First-principles data

[HSE06 with spin–orbit coupling] Y4Te3Se2S2 (space group C2/m), electrons: thermoelectric power (TEP) at 900 K with doping of 1e+18 per cubic centimetre = -697 μV K⁻¹, thermoelectric power (TEP) at 900 K with doping of 1e+19 per cubic centimetre = -500 μV K⁻¹, thermoelectric power (TEP) at 900 K with doping of 1e+20 per cubic centimetre = -306 μV K⁻¹, thermoelectric power (TEP) at 900 K with doping of 1e+21 per cubic centimetre = -122 μV K⁻¹
[HSE06 with spin–orbit coupling] LuHCl (space group R-3m), electrons: thermoelectric power (TEP) at 900 K with doping of 1e+18 per cubic centimetre = -32 μV K⁻¹, thermoelectric power (TEP) at 900 K with doping of 1e+19 per cubic centimetre = -32 μV K⁻¹, thermoelectric power (TEP) at 900 K with doping of 1e+20 per cubic centimetre = -35 μV K⁻¹, thermoelectric power (TEP) at 900 K with doping of 1e+21 per cubic centimetre = -46 μV K⁻¹